- tetragonal Cd₅Te₄Se [I4̄]: r2SCAN+rVV10 shear modulus 14 GPa, Young's modulus 37 GPa
- triclinic C₁₈H₁₀N₄O₄Zn [P1̄]: r2SCAN+rVV10 shear modulus 6.6 GPa, Young's modulus 18.0 GPa, Poisson ratio 0.37, density 1.86 g/cm³, hydrostatic bulk modulus 20.3 GPa, universal anisotropy index 11
- triclinic MnInCr₂O₆ [P1]: r2SCAN+U shear modulus 91.6 GPa, Young's modulus 239 GPa, Poisson ratio 0.30, density 5.83 g/cm³, hydrostatic bulk modulus 200 GPa, universal anisotropy index 0.21
- trigonal BaCa₂P₂ [P3̄m1]: r2SCAN+rVV10 shear modulus 25 GPa, Young's modulus 63 GPa
- monoclinic Ho₂CuB₄O₁₀ [P2₁/c]: r2SCAN meta-GGA shear modulus 119 GPa, Young's modulus 301 GPa, Poisson ratio 0.26, density 6.49 g/cm³, hydrostatic bulk modulus 206 GPa, universal anisotropy index 0.08
- InGeTaS5 [P-1]: r2SCAN meta-GGA shear modulus 12.7 GPa, Young's modulus 30.8 GPa, Poisson ratio 0.21, density 4.45 g/cm³, hydrostatic bulk modulus 13.6 GPa, universal anisotropy index 5.2
- orthorhombic Ca₃Cu₂Ge₃ [Cmcm]: r2SCAN meta-GGA shear modulus 44.2 GPa, Young's modulus 108 GPa, Poisson ratio 0.22, density 4.74 g/cm³, hydrostatic bulk modulus 64.2 GPa, universal anisotropy index 0.08
- monoclinic BaIr₂Si₂ [P2₁/c]: r2SCAN meta-GGA shear modulus 49 GPa, Young's modulus 131 GPa
- rhombohedral Ba₂Ni₂O₅ [R32]: r2SCAN+U shear modulus 21 GPa, Young's modulus 58 GPa
- monoclinic Ni₂IrZn₈ [C2/m]: r2SCAN meta-GGA shear modulus 50.5 GPa, Young's modulus 135 GPa, Poisson ratio 0.34, density 9.70 g/cm³, hydrostatic bulk modulus 137 GPa, universal anisotropy index 3.3
- hexagonal La₂Mg₆Ge₃ [P6̄2m]: r2SCAN meta-GGA shear modulus 42.5 GPa, Young's modulus 102 GPa, Poisson ratio 0.20, density 4.13 g/cm³, hydrostatic bulk modulus 55.8 GPa, universal anisotropy index 0.03
- ZnGaCrO4 [Imma]: r2SCAN+U shear modulus 84.1 GPa, Young's modulus 221 GPa, Poisson ratio 0.31, density 5.76 g/cm³, hydrostatic bulk modulus 198 GPa, universal anisotropy index 0.43
- hexagonal Sr₃AuSi₅ [P6̄2m]: r2SCAN meta-GGA shear modulus 48 GPa, Young's modulus 117 GPa
- Y3RhSi3 [C2/m]: r2SCAN meta-GGA shear modulus 70.3 GPa, Young's modulus 172 GPa, Poisson ratio 0.22, density 5.32 g/cm³, hydrostatic bulk modulus 104 GPa, universal anisotropy index 0.13
- cubic LaYPd₄ [F4̄3m]: r2SCAN meta-GGA shear modulus 36 GPa, Young's modulus 100 GPa
- cubic TaRu₃ [Pm3̄m]: r2SCAN meta-GGA shear modulus 137 GPa, Young's modulus 358 GPa